Computed values

Calculations on Ta2Cr (I4/mmm) with r²SCAN+rVV10 yield a net magnetic moment of 0.41 μB/formula unit.